Hf2TiAs3 (P-3m1) / DFT (r2SCAN) / bulk modulus 116 GPa
zircon-type dysprosium chromate, (110) surface plane, top layer 2 O, then DyCr / DFT (r2SCAN) (remark: 4f moments left out) / moment within spheres of topmost atoms (Cr) 0.40 μB